First-principles data

According to r²SCAN and r²SCAN+rVV10, CaAgSb (calcium silver antimonide) (space group P63mc) (remark: signs depend on the cell's orientation) has an electronic EO coefficient r13^el of -1.39 pm/V, an electronic EO coefficient r51^el of -1.41 pm/V and an electronic EO coefficient r33^el of 2.53 pm/V.